formula; symmetry; theory; remark; result
hexagonal Rb3Bi; -; HSE06 with spin–orbit coupling; -; "thermopower S (undoped, a direction, 300 K) -51 uV/K; thermopower S (undoped, a direction, 600 K) -66 uV/K; thermopower S (undoped, a direction, 900 K) -78 uV/K; thermopower S (undoped, c direction, 300 K) -48 uV/K; thermopower S (undoped, c direction, 600 K) -64 uV/K; thermopower S (undoped, c direction, 900 K) -74 uV/K"
orthorhombic Ag2GeTe3; Cmc21; HSE06 with spin–orbit coupling; -; "intrinsic Seebeck coefficient at 300 K -461 uV/K; intrinsic Seebeck coefficient at 600 K -188 uV/K; intrinsic Seebeck coefficient at 900 K -39 uV/K"
tetragonal Sr2Ca2Bi2Se; I4/mmm; HSE06 with spin–orbit coupling; -; "thermopower S (undoped, a direction, 300 K) -648 uV/K; thermopower S (undoped, a direction, 600 K) -325 uV/K; thermopower S (undoped, a direction, 900 K) -205 uV/K"
CoSbP; P21/c; r2SCAN with spin–orbit coupling; The undoped crystal's own electrons and holes change the coefficient by 10 μV/K or more up to 10¹⁸ per cm³ at 300 K, up to 10¹⁹ at 600 K and up to 10²⁰ at 900 K, and the second set's often at heavier doping and lower temperature too. Those values hang on the gap, and on giving electrons and holes the same relaxation time. r2SCAN usually makes a gap too narrow. HSE06 gives these bands a gap of 0.28 eV; "S (undoped, highest-σ direction, 300 K) 181 uV/K; S (undoped, highest-σ direction, 600 K) 137 uV/K; S (undoped, highest-σ direction, 900 K) 118 uV/K; intrinsic Seebeck coefficient along the second most conductive axis at 300 K 385 uV/K; intrinsic Seebeck coefficient along the second most conductive axis at 600 K 199 uV/K; intrinsic Seebeck coefficient along the second most conductive axis at 900 K 139 uV/K"
triclinic AgIn3Se5; P1; r2SCAN with spin–orbit coupling; The undoped crystal's own electrons and holes change the coefficient by 10 μV/K or more up to 10¹⁸ per cm³ at 900 K, and the second set's often at heavier doping and lower temperature too. Those values hang on the gap, and on giving electrons and holes the same relaxation time. r2SCAN usually makes a gap too narrow. HSE06 gives these bands a gap of 1.28 eV; "S (undoped, highest-σ direction, 600 K) -428 uV/K; S (undoped, highest-σ direction, 900 K) -313 uV/K; intrinsic Seebeck coefficient along the second most conductive axis at 600 K -560 uV/K; intrinsic Seebeck coefficient along the second most conductive axis at 900 K -385 uV/K; undoped Seebeck coefficient along the third-best conducting direction at 600 K -668 uV/K; undoped Seebeck coefficient along the third-best conducting direction at 900 K -451 uV/K"
monoclinic BiSnBS4; P21; HSE06 with spin–orbit coupling; -; intrinsic Seebeck coefficient at 900 K 172 uV/K
tetragonal Ag6TaVS8; P-4m2; r2SCAN with spin–orbit coupling; The undoped crystal's own electrons and holes change the coefficient by 10 μV/K or more up to 10¹⁸ per cm³ at 900 K, and the second set's often at heavier doping and lower temperature too. Those values hang on the gap, and on giving electrons and holes the same relaxation time. r2SCAN usually makes a gap too narrow. HSE06 gives these bands a gap of 1.84 eV; "thermopower S (undoped, a direction, 600 K) 875 uV/K; thermopower S (undoped, a direction, 900 K) 628 uV/K; thermopower S (undoped, c direction, 600 K) 494 uV/K; thermopower S (undoped, c direction, 900 K) 434 uV/K"
Ba2GaGeN; P21/m; r2SCAN with spin–orbit coupling; The undoped crystal's own electrons and holes change the coefficient by 10 μV/K or more up to 10¹⁹ per cm³ at 300 K, up to 10²⁰ at 600 K and up to 10²⁰ at 900 K, and the second set's often at heavier doping and lower temperature too. Those values hang on the gap, and on giving electrons and holes the same relaxation time. r2SCAN usually makes a gap too narrow. HSE06 gives these bands a gap of 0.37 eV; "S (undoped, highest-σ direction, 300 K) 235 uV/K; S (undoped, highest-σ direction, 600 K) 163 uV/K; S (undoped, highest-σ direction, 900 K) 131 uV/K; intrinsic Seebeck coefficient along the second most conductive axis at 300 K -194 uV/K; intrinsic Seebeck coefficient along the second most conductive axis at 600 K -164 uV/K; intrinsic Seebeck coefficient along the second most conductive axis at 900 K -160 uV/K"
Ag2HgSiS4; I-42m; HSE06 with spin–orbit coupling; -; intrinsic Seebeck coefficient at 900 K -595 uV/K
tetragonal Zr3Pd4Bi2Sb2; I-42m; r2SCAN with spin–orbit coupling; The undoped crystal's own electrons and holes change the coefficient by 10 μV/K or more up to 10¹⁸ per cm³ at 600 K and up to 10¹⁹ at 900 K, and the second set's often at heavier doping and lower temperature too. Those values, of which some even have their sign reversed, hang on the gap, and on giving electrons and holes the same relaxation time. HSE06 gives these bands a gap of 0.78 eV; "thermopower S (undoped, a direction, 600 K) 40 uV/K; thermopower S (undoped, a direction, 900 K) -30 uV/K; thermopower S (undoped, c direction, 600 K) -226 uV/K; thermopower S (undoped, c direction, 900 K) -181 uV/K"
KAuSe2; P4/mbm; r2SCAN with spin–orbit coupling; The undoped crystal's own electrons and holes change the coefficient by 10 μV/K or more up to 10¹⁹ per cm³ at 900 K, and the second set's often at heavier doping and lower temperature too. Those values, of which some even have their sign reversed, hang on the gap, and on giving electrons and holes the same relaxation time. r2SCAN usually makes a gap too narrow. HSE06 gives these bands a gap of 1.60 eV; "intrinsic Seebeck coefficient at 600 K -392 uV/K; intrinsic Seebeck coefficient at 900 K -287 uV/K"
beta-HfNI; -; r2SCAN with spin–orbit coupling; The undoped crystal's own electrons and holes change the coefficient by 10 μV/K or more up to 10¹⁸ per cm³ at 900 K, and the second set's often at heavier doping and lower temperature too. Those values hang on the gap, and on giving electrons and holes the same relaxation time. r2SCAN usually makes a gap too narrow. HSE06 gives these bands a gap of 1.32 eV; "intrinsic Seebeck coefficient at 600 K 146 uV/K; intrinsic Seebeck coefficient at 900 K 76 uV/K"
Ni2In-type CaH2; P63/mmc; HSE06 with spin–orbit coupling; -; "thermopower S (undoped, a direction, 900 K) 407 uV/K; thermopower S (undoped, c direction, 900 K) -717 uV/K"
Bi4As2S3; P-3m1; HSE06 with spin–orbit coupling; -; "intrinsic Seebeck coefficient at 300 K 94 uV/K; intrinsic Seebeck coefficient at 600 K 62 uV/K"
monoclinic BaAgScS3; P21/m; r2SCAN with spin–orbit coupling; The undoped crystal's own electrons and holes change the coefficient by 10 μV/K or more up to 10¹⁸ per cm³ at 900 K, and the second set's often at heavier doping and lower temperature too. Those values hang on the gap, and on giving electrons and holes the same relaxation time. r2SCAN usually makes a gap too narrow. HSE06 gives these bands a gap of 1.66 eV; "S (undoped, highest-σ direction, 600 K) -49 uV/K; S (undoped, highest-σ direction, 900 K) -63 uV/K; intrinsic Seebeck coefficient along the second most conductive axis at 600 K -726 uV/K; intrinsic Seebeck coefficient along the second most conductive axis at 900 K -571 uV/K; undoped Seebeck coefficient along the third-best conducting direction at 600 K -127 uV/K; undoped Seebeck coefficient along the third-best conducting direction at 900 K -92 uV/K"
orthorhombic LuIrSi; Pnma; r2SCAN with spin–orbit coupling; The undoped crystal's own electrons and holes change the coefficient by 10 μV/K or more up to 10²¹ per cm³ at 300 K, up to 10²¹ at 600 K and up to 10²¹ at 900 K, and the second set's often at heavier doping and lower temperature too. Those values, of which some even have their sign reversed, hang on the overlap, and on giving electrons and holes the same relaxation time. HSE06 gives these bands no gap; "thermopower S (undoped, a direction, 300 K) -26 uV/K; thermopower S (undoped, a direction, 600 K) -44 uV/K; thermopower S (undoped, a direction, 900 K) -55 uV/K; Seebeck tensor component Sbb at 300 K without doping -11 uV/K; Seebeck tensor component Sbb at 600 K without doping -17 uV/K; Seebeck tensor component Sbb at 900 K without doping -19 uV/K"
Zr2FePdSb2; I-42d; r2SCAN with spin–orbit coupling; The undoped crystal's own electrons and holes change the coefficient by 10 μV/K or more up to 10¹⁸ per cm³ at 600 K and up to 10¹⁹ at 900 K, and the second set's often at heavier doping and lower temperature too. Those values, of which some even have their sign reversed, hang on the gap, and on giving electrons and holes the same relaxation time. HSE06 gives these bands a gap of 1.12 eV; "intrinsic Seebeck coefficient at 600 K -143 uV/K; intrinsic Seebeck coefficient at 900 K -99 uV/K"
3R-ZrCl2; -; HSE06 with spin–orbit coupling; -; "thermopower S (undoped, a direction, 900 K) 300 uV/K; thermopower S (undoped, c direction, 900 K) -943 uV/K"
monoclinic BiSbTe3; P21/m; HSE06 with spin–orbit coupling; -; "undoped Seebeck coefficient along the third-best conducting direction at 300 K -64 uV/K; undoped Seebeck coefficient along the third-best conducting direction at 600 K 12 uV/K; undoped Seebeck coefficient along the third-best conducting direction at 900 K 64 uV/K"
monoclinic Zn2Sn2SbAs3; C2; HSE06 with spin–orbit coupling; -; "undoped Seebeck coefficient along the third-best conducting direction at 300 K -718 uV/K; undoped Seebeck coefficient along the third-best conducting direction at 600 K -354 uV/K; undoped Seebeck coefficient along the third-best conducting direction at 900 K -238 uV/K"
orthorhombic InSbSe3; Cmc21; HSE06 with spin–orbit coupling; -; "intrinsic Seebeck coefficient at 300 K -219 uV/K; intrinsic Seebeck coefficient at 900 K -69 uV/K"
monoclinic In2Sn3S7; P21/m; HSE06 with spin–orbit coupling; -; "intrinsic Seebeck coefficient at 600 K -165 uV/K; intrinsic Seebeck coefficient at 900 K -96 uV/K"
orthorhombic ZrAs2; Pnma; HSE06 with spin–orbit coupling; -; "intrinsic Seebeck coefficient at 300 K -6 uV/K; intrinsic Seebeck coefficient at 600 K -8 uV/K; intrinsic Seebeck coefficient at 900 K -7 uV/K"
BiSc3S6; P21/m; HSE06 with spin–orbit coupling; -; intrinsic Seebeck coefficient at 900 K 504 uV/K
tetragonal Bi2Cu2O2TeSe; P4mm; r2SCAN with spin–orbit coupling; The undoped crystal's own electrons and holes change the coefficient by 10 μV/K or more up to 10²⁰ per cm³ at 300 K, up to 10²⁰ at 600 K and up to 10²¹ at 900 K, and the second set's often at heavier doping and lower temperature too. Those values, of which some even have their sign reversed, hang on the gap, and on giving electrons and holes the same relaxation time. r2SCAN can close a real gap. HSE06 gives these bands a gap of 0.24 eV; "intrinsic Seebeck coefficient at 300 K 19 uV/K; intrinsic Seebeck coefficient at 600 K 11 uV/K; intrinsic Seebeck coefficient at 900 K -15 uV/K"
tetragonal Ag2BeSnSe4; I-4; r2SCAN with spin–orbit coupling; The undoped crystal's own electrons and holes change the coefficient by 10 μV/K or more up to 10¹⁸ per cm³ at 900 K, and the second set's often at heavier doping and lower temperature too. Those values hang on the gap, and on giving electrons and holes the same relaxation time. r2SCAN usually makes a gap too narrow. HSE06 gives these bands a gap of 1.39 eV; "intrinsic Seebeck coefficient at 600 K -509 uV/K; intrinsic Seebeck coefficient at 900 K -350 uV/K"
BaSr3Ge2; Pmc21; r2SCAN with spin–orbit coupling; The undoped crystal's own electrons and holes change the coefficient by 10 μV/K or more up to 10¹⁸ per cm³ at 600 K and up to 10¹⁹ at 900 K, and the second set's often at heavier doping and lower temperature too. Those values, of which some even have their sign reversed, hang on the gap, and on giving electrons and holes the same relaxation time. r2SCAN usually makes a gap too narrow. HSE06 gives these bands a gap of 0.54 eV; "intrinsic Seebeck coefficient at 300 K -113 uV/K; intrinsic Seebeck coefficient at 600 K -113 uV/K; intrinsic Seebeck coefficient at 900 K -140 uV/K"
monoclinic HfZrSeS5; Pm; HSE06 with spin–orbit coupling; -; intrinsic Seebeck coefficient at 900 K -268 uV/K
tetragonal ZnGaAlTe4; I-4; HSE06 with spin–orbit coupling; -; "thermopower S (undoped, a direction, 900 K) -100 uV/K; thermopower S (undoped, c direction, 900 K) 29 uV/K"
rhombohedral Y3In3ZrSe8; R-3m; HSE06 with spin–orbit coupling; -; "intrinsic Seebeck coefficient at 300 K 400 uV/K; intrinsic Seebeck coefficient at 600 K 226 uV/K; intrinsic Seebeck coefficient at 900 K 171 uV/K"
rhombohedral NdZnPO; R-3m; r2SCAN with spin–orbit coupling; -; intrinsic Seebeck coefficient at 900 K 96 uV/K
orthorhombic BaLaAgTe2Se; Cmcm; HSE06 with spin–orbit coupling; -; intrinsic Seebeck coefficient at 900 K -83 uV/K